Computed values

Task: estimate the DFT (r2SCAN) result for intermetallic La₃ScAl₈ (R3m, no. 160).
Answer: width of the energy range where the principal components of Re ε differ in sign 0.00 eV and mean interband ε″ (800–2500 nm) 51

Q: What does r2SCAN+U give for CrP₂O₇ (P2₁/c, no. 14)?
A: The Bader partial charge averaged over Cr sites is 2.23 e, the Bader partial charge averaged over P sites is 3.91 e and the Bader partial charge averaged over O sites is -1.44 e.

Task: estimate the DFT (r2SCAN) result for SrIr2GaSn (P4/nmm).
Answer: width of the energy range where the principal components of Re ε differ in sign 0.00 eV and mean interband ε″ (800–2500 nm) 34

Task: estimate the DFT (r2SCAN) result for Y₃RhPt₂InSn₂ (Amm2, no. 38).
Answer: bulk resistivity times mean free path along the axis where the product is largest 35.1 ×10⁻¹⁶ Ω m²

Q: What does DFT (r2SCAN) give for MgAg8Sn2 (Immm)?
A: The reflectance (λ = 450 nm) is 65 %, the reflectance (λ = 550 nm) is 78 %, the reflectance (λ = 633 nm) is 82 % and the reflectance (λ = 650 nm) is 82 %.

Task: estimate the r2SCAN+rVV10 result for strontium lanthanum tin selenide (Sr₂LaSnSe₅) (Cmc2₁, no. 36).
Answer: formation energy from the elements -1.76 eV/atom

Task: estimate the DFT (r2SCAN) result for Sr2ZnN2 (I4/mmm) (at 300 K).
Answer: wavenumber below which modes carry 50% of the heat in a polycrystal with 100 nm grains 92 cm⁻¹ and wavenumber below which modes carry 90% of the heat in a polycrystal with 100 nm grains 188 cm⁻¹

Q: What does DFT (r2SCAN) give for strontium gold germanide (Sr₃Au₇Ge₄) (Imm2, no. 44)?
A: The theoretical E_g (with SOC) is 0.00 eV.

Task: estimate the HSE06 + SOC result for the interface of Si₁₋ₓGeₓ (x = 0.96875) with ZnSe₁₋ₓTeₓ (x = 0.1875), pseudomorphic on GaAs(110).
Answer: E_v(Si₀.₀₃₁₂₅Ge₀.₉₆₈₇₅) - E_v(ZnSe₀.₈₁₂₅Te₀.₁₈₇₅) 1.161 eV, theoretical energy gap of Si₀.₀₃₁₂₅Ge₀.₉₆₈₇₅ 0.720 eV and theoretical energy gap of ZnSe₀.₈₁₂₅Te₀.₁₈₇₅ 2.020 eV

Task: estimate the DFT (r2SCAN) result for CrMoSi₄C₆ (P3m1, no. 156).
Answer: formation energy from the elements 0.00 eV/atom

Task: estimate the DFT (r2SCAN) result for a film of Hf₃V on a-HfSiO₄ (remark: a learned potential made the glass; this method failed a lab check: effective work function on HfO₂).
Answer: effective work function (EWF) 4.058 eV

Task: estimate the DFT (r2SCAN) result for Ac3GeS2 (I4/mmm).
Answer: formation energy from the elements -1.87 eV/atom

Task: estimate the DFT (r2SCAN) result for TaMoCo4 (P-3m1).
Answer: formation energy from the elements -0.02 eV/atom

Q: What does DFT (r2SCAN) give for zirconium titanium selenide (ZrTiSe) (P4/nmm, no. 129)?
A: The theoretical bandgap energy is 0.00 eV.

Task: estimate the r2SCAN+U result for copper manganese oxide (Cu₂Mn₃O₈) (C2/m, no. 12).
Answer: shortest Mn–O bond length 1.84 angstrom and shortest Cu–O bond length 1.97 angstrom

Q: What does r2SCAN+rVV10 give for Cd₂Ge₂As₃P (C2, no. 5)?
A: The number of electrons in occupied 4d states per Cd atom is 10, the centre of gravity of the occupied Cd 4d states with respect to the top of the valence band is -8.63 eV, the number of electrons in occupied 4s states per Ge atom is 1.3, the centre of gravity of the occupied Ge 4s states with respect to the top of the valence band is -9.75 eV, the number of electrons in occupied 4p states per Ge atom is 2.4 and the number of electrons in occupied 4s states per As atom is 1.7.

Task: estimate the anisotropic Eliashberg theory in PBEsol result for Mg2TiIn4 (Cmmm).
Answer: T_c (aniso. Eliashberg) 1.6 K

Q: What does DFT (r2SCAN) give for delafossite AgInO₂ (R3̄m, no. 166) (uniaxial ε_[11̄00] = +2.4%, ε_⊥ = 0)?
A: The lowest optical phonon frequency at Γ (imaginary shown as negative) is 81.92 cm⁻¹.

Q: What does DSH give for As_Bi in BiBO₃ (P2₁/c, no. 14) (1 out of 8)?
A: The theoretical widest DOS gap near the Fermi level E_F is 5.524 eV and the theoretical E_LUMO − E_HOMO is 5.524 eV.

Task: estimate the DFT (r2SCAN) result for BaCu2Ge (Pmmn).
Answer: partial DOS of Ba 5d states at E_F per eV and Ba atom 0.53, partial DOS of Cu 3d states at E_F per eV and Cu atom 0.050, partial DOS of Ge 4s states at E_F per eV and Ge atom 0.015 and partial DOS of Ge 4p states at E_F per eV and Ge atom 0.16

Task: estimate the DFT (r2SCAN) result for calcium scandium hafnium arsenide (Ca₂ScHfAs₄) (P2/m, no. 10).
Answer: bulk modulus B_0 73 GPa

Task: estimate the r2SCAN+U result for Ti₁₇O₂₄N₆ (C2, no. 5).
Answer: average electron effective mass 11.00 m₀

Q: What does DFT (r2SCAN) give for K4LiPu3O12 (Im-3m)?
A: The DOS effective mass m_d* of the conduction band is 1.2 m₀, the effective conduction band density of states (300 K) is 3.1e+19 per cm³, the energy offset of the next same-spin conduction band is 0.55 eV, the energy distance to the bottom of the conduction band of opposite spin is 0.45 eV, the hole mass is 4.8 m₀ and the valence-band density-of-states effective mass is 3.9 m₀.

Q: What does r2SCAN+rVV10 with HSE06 band edges give for a cubic Cs₂SnCl₆(110)/hexagonal NaO(101̄0) heterostructure?
A: The E_v(Cs₂SnCl₆) - E_v(NaO) is -2.00 eV and the E_c(Cs₂SnCl₆) - E_c(NaO) is -2.06 eV.

Q: What does r2SCAN+rVV10 give for C₂H₂BClF₃N (P1̄, no. 2)?
A: The a-axis hole effective mass is 3.8 m₀ and the hole mass along an axis tilted 15° from [011] is 47 m₀.

Q: What does DFT (r2SCAN) give for BaHfS3 (R-3c)?
A: The theoretical volume deformation potential of the minimum direct band gap is 2.05 eV and the bulk modulus is 80.1 GPa.

Q: What does DFT (r2SCAN) give for In3CrO6 (R-3)?
A: The bulk modulus B_0 is 179 GPa.

Q: What does DFT (r2SCAN) give for intermetallic Sc₅TaCo₆ (Immm, no. 71)?
A: The Ta local moment is -0.32 μ_B.

Task: estimate the DFT (r2SCAN) result for barium gallium oxide (Ba₂Ga₂O₅) (Imma, no. 74).
Answer: bandgap (r2SCAN, SOC not included) 1.78 eV

Task: estimate the DFT (r2SCAN) result for ScZr2P2 (P4/mbm).
Answer: spectral position of the reflectivity minimum 450 nm and dip reflectance 41 %

Q: What does DFT (r2SCAN) give for cesium actinium platinum oxide (CsAcPtO₃) (C2/m, no. 12)?
A: The formation energy from the elements is -2.11 eV/atom.

Q: What does r2SCAN+U+rVV10 give for cesium lead nickel bromide (Cs₂PbNiBr₆) (Fm3̄m, no. 225)?
A: The splitting between the top valence band and the next same-spin band is 0.33 eV.